Computed values

Ir2 La1 Mg4 [P4₂/mnm, #136] by DFT-r2SCAN => ΔH_f -0.44 eV per atom
Mn2 V6 W1 [C2/m, #12] by DFT-r2SCAN => average QTAIM charge of V 0.37 e, average QTAIM charge of W -0.65 e, average QTAIM charge of Mn -0.78 e
La2NiAg [P4/mmm] by DFT-r2SCAN => CIE L* 78, CIE a* -4, b* coordinate in CIELAB colour space 6, chroma (C*_ab) 8
Se3 Ta1 V1 [C2/m, #12] by r2SCAN+rVV10 => hole density-of-states effective mass 4.2 m₀, N_V (300 K) 2.2e+20 cm^-3, spacing between the uppermost valence band and the next one of like spin 0.08 eV
kyanite (Al₂SiO₅), -1.6% uniaxial deformation along [100] by PET-OMAD-S (machine-learned potential) => E_strained − E_unstrained 2.510 meV atom⁻¹, uniaxial stress σ (positive in tension) -5.467 GPa
Ga1 La1 Mg1 [P6̄2m, #189] by HSE06 with spin–orbit coupling => thermoelectric power of the undoped crystal at 300 K with density-of-states scattering 2 μV/K, thermoelectric power of the undoped crystal at 600 K with density-of-states scattering 2 μV/K, thermoelectric power of the undoped crystal at 900 K with density-of-states scattering 3 μV/K
Al2 Cu3 Nb1 [P6₃/mmc, #194] by SevenNet-0 (machine-learned potential) => mean atomic volume 13.9 Å³/atom
Co1 Pt2 V2 [C2/m, #12] by DFT-r2SCAN => plasma frequency ω_p 2.53 eV, √⟨v_F²⟩ 2.18 ×10⁵ m/s, ρ_0λ product 19.3 ×10⁻¹⁶ Ω m², minimum plasma frequency 2.29 eV, largest intraband plasma frequency 2.76 eV, best-axis ρλ 16.5 ×10⁻¹⁶ Ω m²
Mn2PtS6 [C2/m] by r2SCAN+rVV10 => mean on-site interatomic force constant (IFC) for Mn 203 N/m, mean on-site interatomic force constant (IFC) for Pt 342 N/m, mean on-site interatomic force constant (IFC) for S 148 N/m
Mg15Co [P-6m2] by DFT-r2SCAN => mean atomic volume 21.5 Å³/atom
B1 Fe2 O5 Sc1 [Pbam, #55] by r2SCAN+U => bulk modulus divided by modulus of rigidity 2.54, longitudinal sound velocity v_L 7.54 km/s, transverse speed of sound 3.83 km/s, Debye velocity 4.29 km/s, characteristic Debye temperature Θ 584 K, minimum lattice thermal conductivity κ_min 1.8 W/mK
C1 Hf2 In1 [R3m, #160] by DFT-r2SCAN => interband part of Im ε(ω) at a photon energy of 0.5 eV 37, interband part of Im ε(ω) at a photon energy of 0.75 eV 29, interband part of Im ε(ω) at a photon energy of 1 eV 29, interband part of Im ε(ω) at a photon energy of 1.25 eV 20, interband part of Im ε(ω) at a photon energy of 1.5 eV 15, interband part of Im ε(ω) at a photon energy of 2 eV 14